| formula | space group | functional | remark | result |
|---|---|---|---|---|
| cubic intermetallic MgTiPd₂ | Fm3̄m | r²SCAN | metallic, and in good metals electrons carry most of the heat | bulk modulus divided by modulus of rigidity 3.27; longitudinal sound velocity v_L 5.09 km/s; transverse speed of sound 2.37 km/s; average sound velocity 2.67 km/s; Θ_D 318 K; glass limit of κ_lat 0.88 W/(m·K) |
| cubic cesium silver calcium bromide CsAg₃Ca₄Br₁₂ | Im3̄ | r2SCAN+rVV10 | - | energy above hull (E_hull) 34 meV per atom; cohesive energy of the solid 3.54 eV atom⁻¹; density ρ 4.27 g cm⁻³ |